[PET-OMat-S (machine-learned potential)] Co₃Pd₅ (P4/mmm): lowest optical phonon at the zone centre (negative if imaginary) = 61.55 cm⁻¹
[PBEsol+D3] SiH3Cl (Cmc21), at 4 GPa: lowest optical phonon at the zone centre (negative if imaginary) = 85.60 cm⁻¹
[PET-OMAD-S (machine-learned potential)] ZrTaC (C2/m): lowest optical phonon at the zone centre (negative if imaginary) = 121.0 cm⁻¹
[DFT (PBEsol)] magnesium oxide, under +1.5% shear between [001] and [110]: lowest optical phonon at the zone centre (negative if imaginary) = 386.9 cm⁻¹, mean electronic relative permittivity = 3.246, long-wavelength refractive index (mean over directions) = 1.802; vs measured: unstrained MgO (Fm-3m): electronic permittivity = 2.95 (square of refractive index); unstrained MgO (periclase, Fm-3m): refractive index = 1.735 (at 589 nm)
[vdW-DF3-opt1] ordered Cs₁.₅Rb₀.₅Te (P4̄m2), -0.75% isotropic strain within the (001) plane: lowest optical phonon at the zone centre (negative if imaginary) = 36.21 cm⁻¹
[r2SCAN meta-GGA] Au₂LaP₂Sr (P3̄m1), uniaxial ε_[112̄0] = -3.6%, ε⊥ = 0: lowest optical phonon at the zone centre (negative if imaginary) = 62.90 cm⁻¹
[r2SCAN+D3(BJ)] In2TeS4 (C2/m), -2.25% biaxial strain in the (001) plane: lowest optical phonon at the zone centre (negative if imaginary) = -30.86 cm⁻¹
[DFT (PBEsol)] AgAsY (P6₃/mmc): lowest optical phonon at the zone centre (negative if imaginary) = 63.39 cm⁻¹
[PET-MAD-S 1.6 (machine-learned potential)] In₂Mg₃O₆ (R3m): lowest optical phonon at the zone centre (negative if imaginary) = 60.24 cm⁻¹
[MACE-MPA-0 (machine-learned potential)] ordered Sn₀.₁₂₅Ge₀.₆₂₅Si₀.₂₅ (Amm2): lowest optical phonon at the zone centre (negative if imaginary) = 60.53 cm⁻¹
[MEAM (force field)] Co3NiFe4 (Im-3m): lowest optical phonon at the zone centre (negative if imaginary) = 62.34 cm⁻¹
[r2SCAN meta-GGA] In3Al2P2As3 (R3m), +1% biaxial strain in the (0001) plane, other dimensions held: lowest optical phonon at the zone centre (negative if imaginary) = 38.08 cm⁻¹
[r2SCAN meta-GGA] Ba₂O₇Ta₂ (Imma), under +2.4% shear between [001] and [010]: lowest optical phonon at the zone centre (negative if imaginary) = -62.29 cm⁻¹, mean electronic relative permittivity = 4.543, long-wavelength refractive index (mean over directions) = 2.131
[DFT (PBEsol)] Au₃O₆Sc (P1̄): lowest optical phonon at the zone centre (negative if imaginary) = 98.57 cm⁻¹
[DFT (PBEsol)] LaAg2InO4 (P-3m1): lowest optical phonon at the zone centre (negative if imaginary) = 24.73 cm⁻¹
[DFT (PBEsol)] lithium hexafluorogermanate (P3̄1m): lowest optical phonon at the zone centre (negative if imaginary) = 157.3 cm⁻¹, mean electronic relative permittivity = 2.217, long-wavelength refractive index (mean over directions) = 1.489, birefringence (extraordinary less ordinary index) = 0.002
[PET-OMat-S (machine-learned potential)] Al₆MoTi₄W (C2/m), uniaxial ε_[010] = +1.6%, ε⊥ = 0: lowest optical phonon at the zone centre (negative if imaginary) = 108.2 cm⁻¹
[r2SCAN+D3(BJ)] zinc metatitanate (Cmc2₁): lowest optical phonon at the zone centre (negative if imaginary) = 52.07 cm⁻¹, mean electronic relative permittivity = 5.508, long-wavelength refractive index (mean over directions) = 2.347
[PBEsol+D3] SeOF2 (P21/m) (remark: doubtful: it relaxed to a cell whose proportions differ from the given one's by over 8%): lowest optical phonon at the zone centre (negative if imaginary) = 88.49 cm⁻¹
[HSE06 hybrid DFT] Ti4Cr (I4/m), -1.5% biaxial strain in the (001) plane: lowest optical phonon at the zone centre (negative if imaginary) = 59.92 cm⁻¹
[DFT (PBEsol)] Ge₂PbSSeTe (I4mm): lowest optical phonon at the zone centre (negative if imaginary) = -88.30 cm⁻¹
[PBE0] Bi₂KNbO₆ (C2/m): lowest optical phonon at the zone centre (negative if imaginary) = -44.47 cm⁻¹
[DFT (PBEsol)] BaGa₃Si (I4mm): lowest optical phonon at the zone centre (negative if imaginary) = 92.73 cm⁻¹, resistivity from phonons at 300 K (in the basal plane) = 9.948 μΩ cm, resistivity from phonons at 300 K (along c) = 57.09 μΩ cm, electron-phonon coupling constant λ = 0.251, electrons' mean free path at 300 K = 17.23 nm
[r2SCAN meta-GGA] CuInNiTi (F4̄3m): lowest optical phonon at the zone centre (negative if imaginary) = 132.1 cm⁻¹
[PET-OMat-S (machine-learned potential)] Ni₅Ti (Cmmm): lowest optical phonon at the zone centre (negative if imaginary) = 173.0 cm⁻¹
[SevenNet-l3i5 (machine-learned potential)] AlHf₂LiO₆ (Pmm2): lowest optical phonon at the zone centre (negative if imaginary) = -277.0 cm⁻¹
[DFT (PBEsol)] barium nickelate (P6₃mc): lowest optical phonon at the zone centre (negative if imaginary) = 40.64 cm⁻¹
[DFT (PBEsol)] PdSb₃Ti₂ (P4̄m2): lowest optical phonon at the zone centre (negative if imaginary) = 59.53 cm⁻¹
[r2SCAN+D3(BJ)] BiGa₃S₂Te₄ (R3m): lowest optical phonon at the zone centre (negative if imaginary) = -77.72 cm⁻¹
[rVV10] Lu2PbBr2 (R-3m): lowest optical phonon at the zone centre (negative if imaginary) = 62.69 cm⁻¹
[HSE06 hybrid DFT] half-Heusler GeIrTa: lowest optical phonon at the zone centre (negative if imaginary) = 184.3 cm⁻¹
[DFT (PBEsol)] Al2B5N6P (R3m), +1.5% biaxial strain in the (0001) plane: lowest optical phonon at the zone centre (negative if imaginary) = 109.0 cm⁻¹